First-principles data

Hg$_2$LiCsBr$_6$ (space group #1), element: Li, temperature: 400, vacancies: 2; PET-MAD, by classical dynamics (remark: an upper limit); log10 of the Li tracer diffusion coefficient (or its upper bound) at 400 K with 2% Li vacancies, from MD with a universal interatomic potential -7.65 cm²/s; log₁₀ of the MD-simulated 400 K Li ionic conductivity σ (Li vacancy fraction 2%, universal MLIP, may be an upper limit) -3.55 S/cm